Calculated properties

Crystal; Space group; Method; Result
silica (SiO2); C2221, orthorhombic; DFT (r2SCAN); "stiffness coefficient c44 35.2 GPa; stiffness coefficient c55 27.1 GPa; stiffness coefficient c66 17.1 GPa"
C22H18Cu4I4N4S2; P-1; r²SCAN+rVV10; "stiffness coefficient c44 11.0 GPa; stiffness coefficient c55 6.1 GPa; stiffness coefficient c66 10.2 GPa; stiffness coefficient c14 0.2 GPa; stiffness coefficient c15 0.9 GPa; stiffness coefficient c16 9.1 GPa"
Al3Ni7La2; P2/m, monoclinic; DFT (r2SCAN); stiffness coefficient c46 3.9 GPa
CoZnCa4Si4O14; P-4, tetragonal; r²SCAN+U and HSE06; stiffness coefficient c16 0.4 GPa
Sr4PdPt3; Pmm2; DFT (r2SCAN); "stiffness coefficient c11 72.0 GPa; stiffness coefficient c12 33.8 GPa; stiffness coefficient c13 35.3 GPa; stiffness coefficient c22 81.6 GPa; stiffness coefficient c23 47.0 GPa; stiffness coefficient c33 84.9 GPa"
CdZnO2; Pna21; DFT (r2SCAN); "stiffness coefficient c44 27.7 GPa; stiffness coefficient c55 25.0 GPa; stiffness coefficient c66 27.4 GPa"
palladium diarsenide (PdAs2); C2/c, monoclinic; DFT (r2SCAN); "stiffness coefficient c11 95.1 GPa; stiffness coefficient c12 58.6 GPa; stiffness coefficient c13 78.3 GPa; stiffness coefficient c22 252 GPa; stiffness coefficient c23 77.0 GPa; stiffness coefficient c33 173 GPa"
PbSbF7; P-1; r²SCAN+rVV10; "stiffness coefficient c44 21.4 GPa; stiffness coefficient c55 18.9 GPa; stiffness coefficient c66 16.6 GPa; stiffness coefficient c14 0.8 GPa; stiffness coefficient c15 2.6 GPa; stiffness coefficient c16 -3.9 GPa"
TlLaP2S6; P21/c; r²SCAN+rVV10; "stiffness coefficient c44 22.2 GPa; stiffness coefficient c55 11.4 GPa; stiffness coefficient c66 10.0 GPa; stiffness coefficient c15 -2.6 GPa; stiffness coefficient c25 -4.4 GPa; stiffness coefficient c35 -4.3 GPa"
FeMgF6; P-1, triclinic; r²SCAN+U; "stiffness coefficient c24 18.0 GPa; stiffness coefficient c25 -9.0 GPa; stiffness coefficient c26 -4.0 GPa; stiffness coefficient c34 -2.8 GPa; stiffness coefficient c35 1.4 GPa; stiffness coefficient c36 -2.8 GPa"
GaNiFeV; I-4m2, tetragonal; DFT (r2SCAN); "stiffness coefficient c11 331 GPa; stiffness coefficient c12 68.8 GPa; stiffness coefficient c13 163 GPa; stiffness coefficient c33 228 GPa; stiffness coefficient c44 133 GPa; stiffness coefficient c66 47.0 GPa"
PdVTi4; C2/m, monoclinic; DFT (r2SCAN); "stiffness coefficient c44 65.4 GPa; stiffness coefficient c55 65.3 GPa; stiffness coefficient c66 78.4 GPa; stiffness coefficient c15 -17.0 GPa; stiffness coefficient c25 5.8 GPa; stiffness coefficient c35 -0.1 GPa"
NbTlF6; Fm-3m, cubic; DFT (r2SCAN); "stiffness coefficient c11 35.6 GPa; stiffness coefficient c12 4.6 GPa; stiffness coefficient c44 0.6 GPa"
RhGeS; P21; DFT (r2SCAN); "stiffness coefficient c44 76.0 GPa; stiffness coefficient c55 77.9 GPa; stiffness coefficient c66 89.4 GPa; stiffness coefficient c15 12.6 GPa; stiffness coefficient c25 -17.2 GPa; stiffness coefficient c35 -25.3 GPa"
BeBaSiO4; Cm, monoclinic; DFT (r2SCAN); stiffness coefficient c46 -19.0 GPa
AuFeV; I4mm, tetragonal; DFT (r2SCAN); "stiffness coefficient c11 191 GPa; stiffness coefficient c12 123 GPa; stiffness coefficient c13 118 GPa; stiffness coefficient c33 226 GPa; stiffness coefficient c44 91.3 GPa; stiffness coefficient c66 117 GPa"
Pd6La2Sb; C2/m, monoclinic; DFT (r2SCAN); "stiffness coefficient c11 154 GPa; stiffness coefficient c12 94.7 GPa; stiffness coefficient c13 94.2 GPa; stiffness coefficient c22 167 GPa; stiffness coefficient c23 102 GPa; stiffness coefficient c33 145 GPa"
GaCu2LaSr2O7; Ima2, orthorhombic; DFT (r2SCAN); "stiffness coefficient c11 190 GPa; stiffness coefficient c12 83.9 GPa; stiffness coefficient c13 77.3 GPa; stiffness coefficient c22 216 GPa; stiffness coefficient c23 81.0 GPa; stiffness coefficient c33 237 GPa"
AlYSe3; Pm, monoclinic; r²SCAN+rVV10 and r²SCAN; stiffness coefficient c46 3.6 GPa
HgNd2O4; C2/m, monoclinic; DFT (r2SCAN); "stiffness coefficient c11 204 GPa; stiffness coefficient c12 90.9 GPa; stiffness coefficient c13 87.6 GPa; stiffness coefficient c22 161 GPa; stiffness coefficient c23 65.4 GPa; stiffness coefficient c33 180 GPa"
CrWHf; Imma, orthorhombic; DFT (r2SCAN); "stiffness coefficient c44 95.3 GPa; stiffness coefficient c55 86.2 GPa; stiffness coefficient c66 78.8 GPa"
Al2ZnCu3; Imma, orthorhombic; DFT (r2SCAN); "stiffness coefficient c44 118 GPa; stiffness coefficient c55 14.5 GPa; stiffness coefficient c66 118 GPa"
BaSr2Au4; Immm; DFT (r2SCAN); "stiffness coefficient c11 61.7 GPa; stiffness coefficient c12 35.7 GPa; stiffness coefficient c13 26.5 GPa; stiffness coefficient c22 71.9 GPa; stiffness coefficient c23 40.6 GPa; stiffness coefficient c33 80.4 GPa"
Sb4O5Br2; P21/c, monoclinic; DFT (r2SCAN); "stiffness coefficient c44 19.6 GPa; stiffness coefficient c55 19.0 GPa; stiffness coefficient c66 20.5 GPa; stiffness coefficient c15 -2.6 GPa; stiffness coefficient c25 5.2 GPa; stiffness coefficient c35 -22.2 GPa"